Simulation summary

hexagonal SrAg₃Al₂ [P6/mmm, hexagonal] by HSE06 => calculated electronic band gap 0.00 eV